With r2SCAN+U, we obtain for LiFePO4 (Cmcm) an electron DOS effective mass of 35 mₑ, a conduction band effective density of states Nc at 300 K of 5.3e+21 cm^-3, a spacing of the two lowest conduction bands in the spin channel of the CBM of 0.00 eV, a hole effective mass mh* of 9.9 mₑ, a hole DOS effective mass of 15 mₑ and a 300 K effective density of valence-band states NV of 1.5e+21 cm^-3. Calculations on NbSi2C3 (P3m1) with HSE06 hybrid DFT yield a calculated band-gap energy of 0.00 eV. Calculations on NaBS2O8 (P2/c) with r2SCAN meta-GGA yield a size of the B NMR quadrupolar coupling CQ of 0.278 MHz, a max. NQR freq. (B) of 0.140 MHz, a Vzz(S) of -6.28 ×10²¹ V/m², an asymmetry parameter of the electric field gradient at S of 0.64, a size of the S NMR quadrupolar coupling CQ of 10.5 MHz and a max. NQR freq. (S) of 5.62 MHz. Calculations on Ni4PdSe8 (C2/m) with HSE06 hybrid DFT yield a calculated band-gap energy of 0.00 eV.